- MgInP (No. 156): DFT-PBEsol conventional cell volume (Z = 1) 65.94 Å³
- ZrPdNiAl (No. 216): mBEEF unit cell volume (16 atoms) 243.7 Å³
- Mg2HgSe3 (No. 9): r2SCAN+rVV10 cell volume V 646.6 Å³, number of atoms in the cell 24
- WCo4Pt (No. 216): DFT-HSE06 cell volume V 308.5 Å³, number of atoms in the cell 24
- Co2AlCu (No. 187): MACE-MPA-0 (machine-learned potential) unit cell volume (Z = 1) 46.92 Å³
- FeCoPt4 (No. 11): PET-OMat-S (machine-learned potential) cell volume (12 atoms) 173.6 Å³
- HfTa2WC4 (No. 8): PET-OMat-S (machine-learned potential) unit-cell volume (Z = 2) 180.9 Å³
- SnPt3Te8 (P-3m1): DFT-PBEsol unit cell volume (12 atoms) 304.3 Å³
- Zr2MoAg (P4/mmm): DFT-PBEsol unit cell volume (Z = 1) 75.20 Å³, volume per atom 18.80 Å³
- ZnHfN2 (R-3m): DFT-r2SCAN unit cell volume (hexagonal axes) 164.6 Å³, number of atoms in the cell 12, volume per atom 13.72 Å³
- Rb2Nb3F9 (No. 12): DFT-r2SCAN unit-cell volume (Z = 4) 987.3 Å³
- CoRhZnAl (F-43m): DFT-r2SCAN volume of the unit cell 201.9 Å³, number of atoms in the cell 16
- PdAsP (Cc): r2SCAN+rVV10 unit cell volume 217.6 Å³, number of atoms in the cell 12
- V8Pt (No. 139): DFT-r2SCAN conventional cell volume (18 atoms) 240.8 Å³
- HfZr2Si2 (No. 156): DFT-PBEsol volume of the unit cell (10 atoms) 211.0 Å³
- YScAsTe (R3m): AM05 unit cell volume (hexagonal axes, 12 atoms) 288.7 Å³
- monoclinic strontium acetylide: DFT-HSE06 unit-cell volume 231.8 Å³, number of atoms in the cell 12
- Pb5Si4C3 (No. 6): DFT-PBEsol unit cell volume 271.8 Å³, number of atoms in the cell 12, volume per atom 22.65 Å³
- Ba3Y (P-6m2): DFT-PBEsol volume of the unit cell (4 atoms) 187.0 Å³, volume per atom 46.75 Å³
- Ca3Ga4Si2 (No. 12): DFT-r2SCAN volume of the unit cell (Z = 2) 394.7 Å³
- EuGdSe2 (No. 166): r2SCAN+rVV10 volume of the unit cell (hexagonal axes, Z = 3) 310.1 Å³
- chalcopyrite silver gallium ditelluride: HSE06+D3 unit cell volume 467.5 Å³, number of formula units Z 4
- Ni2CrSe4 (Cm): DFT-r2SCAN cell volume V (14 atoms) 251.4 Å³
- RbCrF6 (R-3): r2SCAN+rVV10 conventional cell volume (hexagonal axes) 340.7 Å³, number of atoms in the cell 24
- Sc2InSe (No. 194): r2SCAN+rVV10 volume of the conventional unit cell (Z = 2) 178.0 Å³
- Co8In (I4/mmm): MACE-MPA-0 (machine-learned potential) volume of the conventional unit cell 216.2 Å³, number of atoms in the cell 18
- Pt9Au5GeB2 (No. 157): DFT (LDA) unit cell volume 248.7 Å³, number of atoms in the cell 17
- Ba2ScNbO6 (No. 123): SevenNet-0+D3(BJ) (machine-learned potential) unit cell volume (Z = 1) 142.8 Å³
- Cs2Ti2TeSe3 (P1): DFT-PBEsol unit cell volume 284.8 Å³, number of atoms in the cell 8, volume per atom 35.60 Å³
- MnFeRh2Te2 (P-4m2): DFT-r2SCAN volume of the unit cell 115.3 Å³, number of formula units Z 1
- bismuth(III) chloride (No. 167): DFT-r2SCAN unit-cell volume (hexagonal axes, 24 atoms) 713.3 Å³
- hexagonal close-packed aluminium: DFT (LDA) conventional cell volume (2 atoms) 31.90 Å³